{"formula": "La(CN2)Cl", "sg": "P21/m", "case": "La vacancy", "xc": "r2SCAN with HSE06 band edges", "300 K emission peak width (FWHM) for capture of a CBM electron by the -2 charge state [eV]": 0.51}
{"formula": "SrTeO4", "sg": "Pbcn", "case": "F on O's site, site 8d at 0.21 0.33 0.13", "xc": "r2SCAN with HSE06 band edges", "emission bandwidth at 300 K for hole capture by a center of charge -1 [eV]": 0.68}
{"formula": "N2O3Zr3", "sg": "Cm, #8", "case": "Zr interstitial (Zr_i)", "xc": "r2SCAN with HSE06 band edges", "remark": "further charges may be stable", "emission bandwidth at 300 K for hole capture by a center of charge +3 [eV]": 0.53}
{"formula": "CaAl2SiO6", "sg": "Cc", "case": "O vacancy, site 4a at 0.37 0.22 0.08", "xc": "r2SCAN with HSE06 band edges", "remark": "further charges may be stable", "emission bandwidth at 300 K for hole capture by a center of charge +1 [eV]": 0.93}